Calculated properties

compound	symmetry	system	method	remark	result
SrSnS3	Pnma	Li on Sr's site, in the growth that favours it most	r2SCAN with HSE06 band edges	further charges may be stable	formation energy with Fermi level at valence band top (charge +1) 1.15 eV; formation energy with Fermi level at valence band top (charge -1) 1.77 eV
FO4PZr	C2/c	F vacancy (V_F), under the most favorable growth conditions for the defect	r2SCAN with HSE06 band edges	further charges may be stable	formation energy with Fermi level at valence band top (charge +1) -1.45 eV; formation energy with Fermi level at valence band top (charge 0) 2.94 eV; formation energy with Fermi level at valence band top (charge -1) 7.90 eV; formation energy with Fermi level at valence band top (charge -2) 14.13 eV
ordered ZnTe0.125Se0.875	F-43m	native Te interstitial (Te_i), under the most favorable growth conditions for the defect	r2SCAN with HSE06 band edges	-	formation energy with Fermi level at valence band top (charge +2) 2.40 eV; formation energy with Fermi level at valence band top (charge +1) 2.61 eV; formation energy with Fermi level at valence band top (charge -1) 6.09 eV
Ba2O8Sn3	C2/m	N atom occupying an O lattice site (N_O), 4i site at (0.09, 0, 0.4), under the growth conditions most favorable for the defect	r2SCAN with HSE06 band edges	-	formation energy with Fermi level at valence band top (charge +2) 1.84 eV; formation energy with Fermi level at valence band top (charge 0) 3.09 eV; formation energy with Fermi level at valence band top (charge -1) 5.11 eV
AlCOSc	P6_3mc	Pr atom occupying a Sc lattice site (Pr_Sc), under the most favorable growth conditions for the defect	r2SCAN with HSE06 band edges	-	formation energy with Fermi level at valence band top (charge +1) 1.36 eV; formation energy with Fermi level at valence band top (charge 0) 1.14 eV
1T-SnSe2	P-3m1	As on Se's site, in the growth that favours it most	r2SCAN+rVV10 with HSE06 band edges	-	formation energy with Fermi level at valence band top (charge +3) -1.00 eV; formation energy with Fermi level at valence band top (charge +2) 0.04 eV; formation energy with Fermi level at valence band top (charge +1) 0.49 eV; formation energy with Fermi level at valence band top (charge 0) 1.44 eV; formation energy with Fermi level at valence band top (charge -1) 2.10 eV
Al2As4Ba2Ca	C2/m	As vacancy (V_As), 4i site at (0.47, 0, 0.25), under the growth conditions most favorable for the defect	r2SCAN+rVV10 with HSE06 band edges	further charges may be stable	formation energy with Fermi level at valence band top (charge +1) 0.15 eV; formation energy with Fermi level at valence band top (charge 0) 0.97 eV
ordered In1.5Al0.5O3	R-3	Mg atom occupying an In lattice site (Mg_In), under the most favorable growth conditions for the defect	r2SCAN with HSE06 band edges	-	formation energy with Fermi level at valence band top (charge +2) 1.11 eV; formation energy with Fermi level at valence band top (charge 0) 1.89 eV; formation energy with Fermi level at valence band top (charge -1) 2.99 eV
1T-S2Ti	P-3m1	Cr atom occupying a Ti lattice site (Cr_Ti), under the most favorable growth conditions for the defect	r2SCAN+rVV10 with HSE06 band edges	further charges may be stable	formation energy with Fermi level at valence band top (charge -1) 0.41 eV
ordered Sr0.5Ca0.5O	I4_1/amd	Li atom occupying a Sr lattice site (Li_Sr), under the most favorable growth conditions for the defect	r2SCAN with HSE06 band edges	further charges may be stable	formation energy with Fermi level at valence band top (charge +1) 1.91 eV; formation energy with Fermi level at valence band top (charge 0) 1.65 eV; formation energy with Fermi level at valence band top (charge -1) 2.60 eV
Pr2(HPO3)3·H2O	P2_1/c	La atom occupying a Pr lattice site (La_Pr), Wyckoff position 4e at (0.32, 0.08, 0.27), chemical potentials fixed by the host's decomposition products	r2SCAN with HSE06 band edges	further charges may be stable	formation energy with Fermi level at valence band top (charge 0) 0.02 eV
CaO4Sc2	Cmcm	La atom occupying a Ca lattice site (La_Ca), under the most favorable growth conditions for the defect	r2SCAN with HSE06 band edges	further charges may be stable	formation energy with Fermi level at valence band top (charge +1) -3.99 eV